Simulation summary

disodium tin trioxide (Na2SnO3) in C2/m by r2SCAN+rVV10 → unit-cell volume (Z = 4) 284.4 Å³, volume per atom 11.85 Å³
germanium(IV) selenide (GeSe2) in Fdd2 by DFT-PBE → unit-cell volume (Z = 24) 2429 Å³
ordered Hg0.5Zn0.5S2C2N2 in I-4 by DFT (r2SCAN) → unit-cell volume (28 atoms) 568.4 Å³, volume per atom 20.30 Å³
Hg4SrZn3O8 in R-3m by r2SCAN+D3(BJ) → unit-cell volume (hexagonal axes) 704.7 Å³, number of formula units Z 3
Nb6WPt in I4/mmm by DFT-PBEsol → unit-cell volume (Z = 2) 271.1 Å³
skippenite (Bi2Se2Te) by PBEsol+D3(BJ) → unit-cell volume (hexagonal axes, 15 atoms) 422.7 Å³, volume per atom 28.18 Å³
NaCl-type aluminium arsenide by LAK → unit-cell volume (8 atoms) 147.5 Å³
La2Si2O7 in P21/m by MACE-MPA-0+D3(BJ) (machine-learned potential) → unit-cell volume (Z = 2) 324.5 Å³, volume per atom 14.75 Å³